First-principles data

Within r2SCAN with HSE06 band edges, the Hf₃Ir–amorphous ZrO₂ interface (remark: a learned potential made the glass; doubtful) is found to have a p-type SBH of 4.259 eV.
Within r2SCAN+U, CrNpF₆ (space group R3̄, no. 148) is found to have a ΔE_hull of 87 meV per atom, a ρ_calc of 5.56 g/cm3 and a formation energy with SOC of -3.523 eV/atom.